Calculated properties

## Tb₂Pd₇Au₇ (space group P-42m)
r2SCAN results
unit cell volume: 275.0 Å³
number of atoms in the cell: 16

## NiGe (nickel germanide) (space group P2₁3)
r2SCAN results
unit cell volume (8 atoms): 102.0 Å³
volume per atom: 12.74 Å³